Simulation summary

When MgScInAl (Pmmm) is calculated with PBEsol, the calculated bandgap is 0.00 eV.
When hexagonal Y3CuSnSe7 (P6_3, hexagonal) is calculated with HSE06, the calculated bandgap is 1.93 eV.
We ran r²SCAN on tetragonal USbN (P4/nmm, tetragonal) and found that its calculated bandgap is 0.00 eV.
We ran r²SCAN on monoclinic PbPoO3 (Cc, monoclinic) and found that its calculated bandgap is 2.88 eV.
When a 2D sheet of ordered CuBr0.5I0.5 is calculated with PBEsol, the calculated bandgap is 1.51 eV.
When cubic Ta12NiRh3 (Fm-3, cubic) is calculated with PBEsol, the calculated bandgap is 0.00 eV.
We ran PBEsol on monoclinic Zr2CoNi (P2_1/m, monoclinic) ((001) biaxial strain, ε = -1%) and found that its calculated bandgap is 0.00 eV.
When monoclinic Ag2HgSiSe3S (Cm, monoclinic) is calculated with DD-r2SCANH with spin-orbit coupling, the calculated bandgap is 1.30 eV.
When Tl4VCl7 (C2/m) is calculated with HSE06, the calculated bandgap is 2.07 eV.
When orthorhombic cesium oxotetrafluorovanadate(V) (Pnma, orthorhombic) is calculated with HSE06, the calculated bandgap is 5.51 eV.
We ran HISS on a (010)-oriented surface of monoclinic scandium(III) selenide (P2_1/m, monoclinic) (film thickness 13.3 Å) and found that its calculated bandgap is 2.45 eV. Measurements on bulk Sc2Se3 (Fddd) find a band gap of 2.13 eV.
We ran HSE06 on monoclinic Na2Sc2VO6 (C2/m, monoclinic) and found that its calculated bandgap is 3.07 eV.
We ran HSE06 on monoclinic MgSeS (Cm, monoclinic) and found that its calculated bandgap is 1.31 eV.
We ran r²SCAN on tetragonal Ti5MoPt2 (I4/mmm, tetragonal) and found that its calculated bandgap is 0.00 eV.
When MgZn2Se3 (Cc) is calculated with GW (G0W0 from r2SCAN), the calculated bandgap is 3.26 eV.
We ran HSE06 on CdMgSTe (I-4m2) and found that its calculated bandgap is 0.00 eV.
We ran r2SCAN+D3(BJ) on trigonal Ga3Se2S (P3m1, trigonal) and found that its calculated bandgap is 1.45 eV.
We ran HSE06 on tetragonal Sc4FeCo (I422, tetragonal) and found that its calculated bandgap is 0.00 eV.
We ran HSE06 on monoclinic zinc oxalate (P2_1/c, monoclinic) and found that its calculated bandgap is 5.14 eV.
When hexagonal ZrFe3Si2 (P6/mmm, hexagonal) (without spin polarization) is calculated with r²SCAN, the calculated bandgap is 0.00 eV.
When triclinic Na2SrLa2CdTe2O12 (P1, triclinic) is calculated with HSE06, the calculated bandgap is 4.63 eV.
When BaCrF4 (C2/m) is calculated with r2SCAN+U, the calculated bandgap is 3.22 eV.
We ran r²SCAN on tetragonal AcAgOSe (P4/nmm, tetragonal) (biaxially strained by +1.5% in the (110) plane, cell otherwise fixed) and found that its calculated bandgap is 1.40 eV.
We ran HSE06 on orthorhombic Sr2Mn4Si3Ge (Amm2, orthorhombic) (under an applied pressure of 4 GPa) and found that its calculated bandgap is 0.00 eV.
When monoclinic Na3Mn2O6 (C2, monoclinic) is calculated with HSE06, the calculated bandgap is 0.32 eV.
When Nb3TeCl7 (P-3m1) is calculated with HSE06, the calculated bandgap is 1.57 eV.
We ran HSE06+D3 on rhombohedral platinum(IV) sulfide (R-3m, rhombohedral) (under an applied pressure of 4 GPa) and found that its calculated bandgap is 1.65 eV. In experiments on PtS2 (P-3m1) at ambient pressure, the band gap is 0.95 eV.
We ran HSE06 on monoclinic CaBiS2Cl (C2/m, monoclinic) and found that its calculated bandgap is 2.81 eV.
When monoclinic BaYGaS4 (P2_1/m, monoclinic) is calculated with r2SCAN+rVV10, the calculated bandgap is 2.10 eV.
We ran HSE06 on monoclinic bismuth tetroxide (C2/c, monoclinic) and found that its calculated bandgap is 1.81 eV. In the lab, BiO2 (monoclinic, C2/c) shows an optical gap of 2.0 eV (powder, UV-Vis diffuse reflectance).
We ran HSE06+D3 on tetragonal xenon difluoride (I4/mmm, tetragonal) (under an applied pressure of 2 GPa) and found that its calculated bandgap is 4.36 eV.
When orthorhombic Sb3O7F (Cmmm, orthorhombic) is calculated with r²SCAN, the calculated bandgap is 0.08 eV.